{"compound": "KAuO", "space_group": "Imma", "method": "hybrid DFT (HSE06)", "cell volume [Å³]": 369.1, "number of atoms in the cell": 12}
{"compound": "TiTaS", "space_group": "P4/nmm", "method": "BEEF-vdW", "unit cell volume (6 atoms) [Å³]": 104.6}
{"compound": "HfZrGe2O8", "space_group": "P-1", "method": "DFT (r2SCAN)", "volume of the conventional unit cell [Å³]": 131.0, "number of formula units Z": 1}
{"compound": "PtCu3", "space_group": "Pm-3m", "method": "PW91", "cell volume V [Å³]": 51.75, "number of formula units Z": 1, "volume per atom [Å³]": 12.94}
{"compound": "Cd3Al2O6", "space_group": "R3m", "method": "MACE-MPA-0 (machine-learned potential)", "unit cell volume (hexagonal axes, 33 atoms) [Å³]": 425.5}
{"compound": "Ba2HfSiO6", "space_group": "Fm-3m", "method": "DFT (r2SCAN)", "cell volume [Å³]": 497.2, "number of atoms in the cell": 40}
{"compound": "Sr2Ir3AuSb4", "space_group": "P-4m2", "method": "DFT (r2SCAN)", "conventional cell volume [Å³]": 229.3, "number of atoms in the cell": 10, "volume per atom [Å³]": 22.93}
{"compound": "ScSb3Se4Te2", "space_group": "Cm", "method": "MACE-MPA-0+D3(BJ) (machine-learned potential)", "unit cell volume [Å³]": 560.5, "number of atoms in the cell": 20}
{"compound": "B1 MgS", "method": "r2SCAN+D3(BJ)", "volume of the unit cell (8 atoms) [Å³]": 137.4}
{"compound": "Ba3MgAs2F2", "space_group": "P-1", "method": "DFT (r2SCAN)", "conventional cell volume [Å³]": 425.3, "number of atoms in the cell": 16}
{"compound": "CaZn2GeSi", "space_group": "I-4m2", "method": "SevenNet-0 (machine-learned potential)", "volume of the unit cell [Å³]": 192.3, "number of atoms in the cell": 10}
{"compound": "SrPbTe2", "space_group": "P4/mmm", "method": "WC", "unit cell volume [Å³]": 139.2, "number of atoms in the cell": 4}
{"compound": "PbHfO3", "space_group": "P4mm", "method": "SevenNet-0 (machine-learned potential)", "unit cell volume (Z = 1) [Å³]": 72.77, "volume per atom [Å³]": 14.55}
{"compound": "CaCu2Zn3", "space_group": "P6/mmm", "method": "r2SCAN+SOC", "unit-cell volume (Z = 1) [Å³]": 96.38, "volume per atom [Å³]": 16.06}
{"compound": "Sc3ZrP4", "space_group": "P63/mmc", "method": "DFT (r2SCAN)", "unit-cell volume (16 atoms) [Å³]": 298.7}
{"compound": "LaPt5P", "space_group": "P4/mmm", "method": "r2SCAN+SOC", "conventional cell volume (7 atoms) [Å³]": 120.8}